crystal, symmetry, functional, result
Pb3ZrTi2O9, Cm, DFT (LDA), volume of the conventional unit cell 380.4 Å³; number of atoms in the cell 30; volume per atom 12.68 Å³
monoclinic Sn2Ge2TeS5, "P21, no. 4", rVV10, unit-cell volume (20 atoms) 548.3 Å³; volume per atom 27.42 Å³
monoclinic La3SbBiAs, "C2/c, no. 15", DFT (PBEsol), volume of the conventional unit cell (Z = 4) 776.8 Å³
Mg5CrNi2O8, P4/mmm, DFT (PBEsol), cell volume (Z = 1) 148.2 Å³
rhombohedral Sb7O6F3, "R3m, no. 160", r2SCAN+rVV10, unit cell volume (hexagonal axes) 985.4 Å³; number of atoms in the cell 48
orthorhombic Ru6WTi3Ta2, "Immm, no. 71", PET-OMat-S (machine-learned potential), unit cell volume 365.1 Å³; number of formula units Z 2
monoclinic MnCoNiLi3O6, "C2, no. 5", DFT (PBEsol), unit cell volume 197.3 Å³; number of atoms in the cell 24
hexagonal diamond silicon, -, DFT (PBEsol), volume of the conventional unit cell (4 atoms) 80.43 Å³
rhombohedral GaTlCs2I3F3, "R3m, no. 160", PET-MAD-S 1.6 (machine-learned potential), cell volume (hexagonal axes) 1043 Å³; number of formula units Z 3
cubic Mg23Gd6C, "Fm-3m, no. 225", DFT (r2SCAN), conventional cell volume (Z = 4) 2898 Å³
monoclinic Zr2Hf3C5, "C2/m, no. 12", DFT (r2SCAN), cell volume V (20 atoms) 253.8 Å³
orthorhombic MoBi2O6, "Aea2, no. 41", DFT (r2SCAN), unit cell volume (36 atoms) 506.9 Å³
BaAu2Sb2, P21/m, hybrid DFT (HSE06), unit cell volume (Z = 2) 265.9 Å³
orthorhombic InAlGa6SrBa, "Imm2, no. 44", PET-MAD-S 1.6 (machine-learned potential), unit cell volume (40 atoms) 914.7 Å³
monoclinic Hf2WTa4C7, "Cm, no. 8", DFT (r2SCAN), cell volume 318.0 Å³; number of formula units Z 2
hexagonal RuAlMo4N2, "P-6m2, no. 187", MACE-MPA-0 (machine-learned potential), volume of the unit cell 99.88 Å³; number of formula units Z 1
Ti3Co3Si2Ge, P-6, DFT (r2SCAN), unit cell volume (Z = 1) 116.6 Å³
rhombohedral Pb2LiNaCl6, "R3, no. 146", vdW-DF2, "cell volume V (hexagonal axes, 30 atoms) 841.4 Å³"
orthorhombic MoNb11, "Immm, no. 71", PET-MAD-S 1.6 (machine-learned potential), unit cell volume 432.4 Å³; number of formula units Z 2
cubic AlOsReTa, "F-43m, no. 216", DFT (r2SCAN), conventional cell volume (16 atoms) 240.8 Å³; volume per atom 15.05 Å³
tetragonal NiPt2Fe, "P4/mmm, no. 123", EAM (force field), conventional cell volume 50.90 Å³; number of atoms in the cell 4; volume per atom 12.72 Å³
orthorhombic SnC2SiO8, "Imm2, no. 44", DFT (PBEsol), unit cell volume 276.1 Å³; number of formula units Z 2
K3CrS3, C2/m, r2SCAN+rVV10, unit cell volume 776.4 Å³; number of atoms in the cell 28
Sr2Pt4Si2As, I-4m2, DFT (r2SCAN), unit cell volume 357.7 Å³; number of atoms in the cell 18
HfGe2TiO8, Cmmm, DFT (r2SCAN), unit cell volume 249.9 Å³; number of formula units Z 2; volume per atom 10.41 Å³
cubic germanium telluride, "Fm-3m, no. 225", DFT (r2SCAN), cell volume V 213.4 Å³; number of atoms in the cell 8; volume per atom 26.68 Å³
beta-tellurium trioxide, -, SG4, volume of the conventional unit cell (hexagonal axes) 280.6 Å³; number of formula units Z 6
orthorhombic TiRuS4, "Cmmm, no. 65", DFT (PBEsol), unit cell volume 215.3 Å³; number of atoms in the cell 12
tetragonal silica, "I41/amd, no. 141", BLYP+D3(BJ), conventional cell volume (12 atoms) 105.6 Å³; volume per atom 8.801 Å³
orthorhombic Ti2HfN, "Cmmm, no. 65", DFT (r2SCAN), conventional cell volume (Z = 2) 118.5 Å³
orthorhombic CoIrW2, "Pmmm, no. 47", DFT (LDA), unit cell volume (Z = 1) 54.26 Å³
cubic BiNa2Cs, "Fm-3m, no. 225", SCAN, cell volume 548.5 Å³; number of formula units Z 4